| Crystal | Symmetry | Method | Result |
|---|---|---|---|
| Dy4NiGa12 | Im-3m | r²SCAN | convex hull distance ΔE_hull 14 meV atom⁻¹; total DOS at the Fermi energy 0.17 per eV per atom; γ_band 6.8 mJ/(mol K²); density 8.36 g/cm3 |
| GdPdSi | Pmmn | r²SCAN | convex hull distance ΔE_hull 0.0 meV atom⁻¹; cohesive energy 5.25 eV per atom; total DOS at the Fermi energy 0.32 per eV per atom; γ_band 2.28 mJ/(mol K²); density 8.44 g/cm3 |